Computed values

Sr2ZnSi2O7 in P-421m | DD-RSH-CAM with spin-orbit coupling | computed Eg 8.2 eV
cubic SrF₂ in Fm3̄m, no. 225, at p = 6 GPa | LDA (remark: without LO-TO splitting) | maximum zone-center phonon frequency (no LO-TO splitting) 332 1/cm; vs experimental value: SrF2 (fluorite, Fm-3m) at ambient pressure: highest zone-centre phonon = 383 cm⁻¹ (300 K)
orthorhombic SbBN₂ in Pmmn, no. 59 | SevenNet-0 (machine-learned potential) (remark: doubtful: it includes the strain energy of another functional's geometry) | formation energy from the elements 0.2 eV atom⁻¹
rhombohedral MgGa₂Te₄ in R3̄m, no. 166 | r²SCAN+rVV10 | sliding barrier ΔE_slide 1.88 meV/Å^2
orthorhombic Na₃Sm₂(BO₃)₃ in Amm2, no. 38 | r2SCAN (remark: 4f moments left out) | net magnetic moment μ 0.0 μ_B/atom
rock-salt ScAs in Fm-3m | PBEsol | compression modulus 93 GPa
WS₂:Nb ([Nb] = 10^20.7 cm⁻³, growth temperature 1000 °C, anion share 0.5) | VASP (PBEsol with hybrid band edges) | log10 p (cm^-3) 20.70 | log₁₀ of the charge carried by compensating defects in e per cm³ 12.21 | chemical-potential supersaturation 0.327 eV
trigonal Rb₆OSe₂ in P3̄m1, no. 164 | the Bethe-Salpeter equation (on r²SCAN's bands) | Eb^BSE (lowest singlet exciton) 0.574 eV | splitting between the lowest singlet and the lowest bright exciton 0.000 meV | total oscillator strength of the first bright excitonic transition 0.24 per nm³ | polarization-maximized oscillator strength of the lowest bright excitonic transition 0.4 per nm³
orthorhombic ScPtGa₂ in Cmcm, no. 63 | r2SCAN | net magnetic moment μ 0.0 μ_B/atom
monoclinic Al₂Si₂O₇ (001) surface in C2/c, no. 15, 8.8 Å thick film | SevenNet-0 (machine-learned potential) | specific surface energy 1.3 J/m2
Nb3Mn8Al in P3m1, -3% biaxial strain in the (0001) plane, other dimensions held | PBE (remark: doubtful) | elastic strain energy 41.91 meV atom⁻¹
tetragonal TiSb₂ in I4/mcm, no. 140, biaxially strained by +1% in the (001) plane | vdW-DF2 | elastic strain energy 2.199 meV atom⁻¹ | average in-plane stress (σxx + σyy)/2 (tensile > 0) 1.123 GPa